Formula & Symmetry & Method & Result \\
\hline
SnTiSe4 & P-42c & SevenNet-l3i5 (machine-learned potential) & second-order elastic constant C$_{44}$ 6.09 GPa; Hill-averaged Poisson ratio 0.389; longitudinal sound velocity v$_{l}$ (polycrystalline) 2.092 km s⁻¹; speed of sound (shear waves, polycrystal) 0.892 km s⁻¹; Θ$_{D}$ (elastic) 94.55 K \\
RbK2LaBr6 & R3 & MACE-MPA-0+D3(BJ) (machine-learned potential) & second-order elastic constant C$_{44}$ 3.47 GPa; Hill-averaged Poisson ratio 0.375; longitudinal sound velocity v$_{l}$ (polycrystalline) 2.310 km s⁻¹; speed of sound (shear waves, polycrystal) 1.034 km s⁻¹; Θ$_{D}$ (elastic) 100.9 K \\
tetragonal Sc$_{2}$SiO$_{5}$ & No. 141 & PET-MAD-S 1.6 (machine-learned potential) & second-order elastic constant C$_{44}$ 94.73 GPa; Hill-averaged Poisson ratio 0.274; longitudinal sound velocity v$_{l}$ (polycrystalline) 9.466 km s⁻¹; speed of sound (shear waves, polycrystal) 5.285 km s⁻¹; Θ$_{D}$ (elastic) 756.7 K \\
tetragonal IrRuBaAs$_{2}$ & No. 119 & PET-MAD-S 1.6 (machine-learned potential) & second-order elastic constant C$_{44}$ 29.30 GPa; Hill-averaged Poisson ratio 0.266; longitudinal sound velocity v$_{l}$ (polycrystalline) 3.926 km s⁻¹; speed of sound (shear waves, polycrystal) 2.217 km s⁻¹; Θ$_{D}$ (elastic) 264.0 K \\
tetragonal Al$_{2}$Ga$_{2}$SrBa & No. 99 & DFT (PBEsol) & second-order elastic constant C$_{44}$ 26.10 GPa; direction-averaged Drude plasma frequency 2.519 eV; ω$_{p}$ (basal plane) 2.947 eV; free-carrier plasma energy in the c direction 1.290 eV; ⟨ρλ⟩ (orientational average) 46.89 10⁻¹⁶ Ω m²; ρλ figure of merit for basal-plane transport 35.80 10⁻¹⁶ Ω m² \\
tetragonal In$_{7}$PSb$_{6}$ & No. 119 & DFT (PBEsol) & second-order elastic constant C$_{44}$ 27.49 GPa; Hill-averaged Poisson ratio 0.297; empirically predicted hardness H$_{V}$ 3.195 GPa; longitudinal sound velocity v$_{l}$ (polycrystalline) 3.620 km s⁻¹; speed of sound (shear waves, polycrystal) 1.945 km s⁻¹; Θ$_{D}$ (elastic) 201.2 K \\
tetragonal Al$_{2}$GaIn$_{3}$Sb$_{6}$ & No. 115 & PET-OMAD-S+D3(BJ) (machine-learned potential) & second-order elastic constant C$_{44}$ 30.82 GPa; Hill-averaged Poisson ratio 0.299; empirically predicted hardness H$_{V}$ 3.536 GPa; longitudinal sound velocity v$_{l}$ (polycrystalline) 3.874 km s⁻¹; speed of sound (shear waves, polycrystal) 2.075 km s⁻¹; Θ$_{D}$ (elastic) 220.8 K \\
ScZr2Zn6 & P6/mmm & PET-OMat-S (machine-learned potential) & second-order elastic constant C$_{44}$ 49.71 GPa; Hill-averaged Poisson ratio 0.252; longitudinal sound velocity v$_{l}$ (polycrystalline) 5.051 km s⁻¹; speed of sound (shear waves, polycrystal) 2.909 km s⁻¹; Θ$_{D}$ (elastic) 370.7 K \\
rhombohedral GaTi$_{2}$C & No. 160 & MACE-MPA-0 (machine-learned potential) & second-order elastic constant C$_{44}$ 84.05 GPa; Hill-averaged Poisson ratio 0.247; longitudinal sound velocity v$_{l}$ (polycrystalline) 6.882 km s⁻¹; speed of sound (shear waves, polycrystal) 3.991 km s⁻¹; Θ$_{D}$ (elastic) 550.5 K \\
NaAg3HfSe4 & P-43m & DFT-LDA & second-order elastic constant C$_{44}$ 7.14 GPa; Hill-averaged Poisson ratio 0.383; longitudinal sound velocity v$_{l}$ (polycrystalline) 3.036 km s⁻¹; speed of sound (shear waves, polycrystal) 1.323 km s⁻¹; Θ$_{D}$ (elastic) 151.1 K \\
tetragonal CoSc$_{2}$Mg & No. 123 & PET-OMat-S (machine-learned potential) & second-order elastic constant C$_{44}$ 44.91 GPa; Hill-averaged Poisson ratio 0.265; longitudinal sound velocity v$_{l}$ (polycrystalline) 5.427 km s⁻¹; speed of sound (shear waves, polycrystal) 3.068 km s⁻¹; Θ$_{D}$ (elastic) 376.7 K \\
CoIr3Sb4S4 & R3 & SevenNet-0 (machine-learned potential) & second-order elastic constant C$_{44}$ 37.40 GPa; Hill-averaged Poisson ratio 0.361; longitudinal sound velocity v$_{l}$ (polycrystalline) 4.207 km s⁻¹; speed of sound (shear waves, polycrystal) 1.959 km s⁻¹; Θ$_{D}$ (elastic) 248.7 K \\